Simulation summary

Within r2SCAN+rVV10, SiP$_2$O$_7$ in P6$_3$/m, #176 is found to have a volume of the unit cell (Z = 2) of 228.2 Å³.
Zr$_2$CoRuSi$_2$ in C2/m, #12 was studied in r²SCAN, where its conventional cell volume (Z = 2) equals 184.7 Å³.
BiNb$_3$S$_6$ in P6$_3$22, #182 was studied in r²SCAN, where its unit cell volume (Z = 2) equals 418.4 Å³ and its volume per atom equals 20.92 Å³.
Within r2SCAN+rVV10, Y$_8$P$_3$I$_8$ in R$\bar{3}$m, #166 is found to have a cell volume V (hexagonal axes) of 1808 Å³ and a number of formula units Z of 3.
Within PET-MAD-S 1.6 (machine-learned potential), Al2ScPd2 in C2/m is found to have a conventional cell volume (Z = 2) of 167.9 Å³.
bcc Ba was studied in PET-OMat-S (machine-learned potential), where its unit cell volume (2 atoms) equals 127.8 Å³.
SnHf$_2$SiO$_8$ in Pmmn, #59 was studied in SevenNet-l3i5 (machine-learned potential), where its cell volume equals 273.9 Å³, its number of atoms in the cell equals 24 and its volume per atom equals 11.41 Å³.
Zn$_2$SeTe in R3m, #160 was studied in DFT-LDA, where its unit cell volume (hexagonal axes, 12 atoms) equals 299.7 Å³.